AgCl (F-43m) by PBE → volume of the unit cell (8 atoms) 221.7 Å³
RhCu5 intermetallic (Pm) by PET-OMAD-S (machine-learned potential) → volume of the unit cell (Z = 1) 70.86 Å³
cesium zinc phosphide Cs4ZnP2 (R-3m) by r²SCAN+U → volume of the unit cell (hexagonal axes, 21 atoms) 907.0 Å³
MoIr (Amm2) by PET-OMat-S (machine-learned potential) → volume of the unit cell 240.9 Å³, number of formula units Z 8
hafnium titanium silicide HfTiSi2 (R-3m) by PBE → volume of the unit cell (hexagonal axes) 213.3 Å³, number of formula units Z 3, volume per atom 17.78 Å³
Ti6Al7 intermetallic (R-3m) by r2SCAN → volume of the unit cell (hexagonal axes, 39 atoms) 626.3 Å³, volume per atom 16.06 Å³
Ca2MgFe(CO3)4 (P-1) by r²SCAN+U → volume of the unit cell 216.2 Å³, number of formula units Z 1
titanium dioxide (P3_221) by rigid-ion Morse (force field) → volume of the unit cell (Z = 3) 172.7 Å³
SrTa2O6 (Pnma) by vdW-DF2 → volume of the unit cell (Z = 4) 505.8 Å³
NaAgBaFeV2O8 (P3m1) by PBEsol → volume of the unit cell (14 atoms) 176.8 Å³, volume per atom 12.63 Å³
rock salt barium selenide (Fm-3m) by r2SCAN → volume of the unit cell (8 atoms) 296.0 Å³
Sc2GeSiO7 (Cm) by PBEsol → volume of the unit cell (22 atoms) 263.8 Å³, volume per atom 11.99 Å³